Calculations on BaTaNbO6 [Cm] with AM05 yield a unit cell volume (Z = 2) of 280.8 Å³ and a volume per atom of 15.60 Å³. Calculations on Li3Mo3O8 [R3m] with r2SCAN yield a volume of the conventional unit cell (hexagonal axes, Z = 3) of 441.0 Å³. With r²SCAN+rVV10, we obtain for marcasite-type ruthenium diantimonide a unit cell volume of 127.6 Å³ and a number of formula units Z of 2. With r²SCAN+rVV10, we obtain for Hg$_{2}$SnGeAs$_{4}$ [I$\bar{4}$] a unit cell volume of 424.6 Å³ and a number of atoms in the cell of 16. Calculations on nickel(II) iodate (Ni(IO$_{3}$)$_{2}$) [P3] with r²SCAN+U yield a unit cell volume (Z = 1) of 128.2 Å³ and a volume per atom of 14.25 Å³. With HSE06, we obtain for 2H-tin(IV) sulfide a unit-cell volume (3 atoms) of 78.93 Å³ and a volume per atom of 26.31 Å³. Calculations on Nb$_{4}$Ru$_{4}$CN$_{3}$ [P$\bar{1}$] with PET-MAD-S 1.6 (machine-learned potential) yield a conventional cell volume (24 atoms) of 289.4 Å³. With r2SCAN, we obtain for Cm [Fm$\bar{3}$m] a unit cell volume (4 atoms) of 125.0 Å³.